Computed values

DFT-PBEsol gives monoclinic CsSiH (#11) a cell volume V (Z = 2) of 153.3 Å³.
DFT-PBE gives GaBP2 (R3m) a cell volume V (hexagonal axes, 12 atoms) of 193.0 Å³.
DFT-HSE06 gives V3GaN (Cmcm) a cell volume V (20 atoms) of 231.2 Å³.
DFT-r2SCAN predicts that monoclinic Li₆Mg₃Tl (#11) has a cell volume V of 395.4 Å³ and a number of formula units Z of 2.
DFT-PBEsol gives SnGe (P63/mmc) a cell volume V of 93.81 Å³ and a number of formula units Z of 2.
DFT-PBEsol gives tetragonal Lu₂CoAl₈ (#123) a cell volume V of 187.3 Å³ and a number of atoms in the cell of 11.
r2SCAN+rVV10 predicts that rhombohedral Sc₂OCl₂ (#166) has a cell volume V (hexagonal axes) of 570.3 Å³, a number of formula units Z of 6 and a volume per atom of 19.01 Å³.
DFT-r2SCAN gives Co4Pt20SiP3 (P4/mmm) a cell volume V (Z = 1) of 417.5 Å³.
SOGGA gives tetragonal CoPtSi₄ (#123) a cell volume V of 83.65 Å³ and a number of formula units Z of 1.
DFT-r2SCAN gives orthorhombic Cs₂RbHgF₅ (#46) a cell volume V (36 atoms) of 839.5 Å³.
r2SCAN+rVV10 gives orthorhombic CuAlSnS₄ (#74) a cell volume V (Z = 4) of 525.0 Å³.
RPBE gives hexagonal LiAg₂ (#189) a cell volume V (Z = 3) of 154.7 Å³.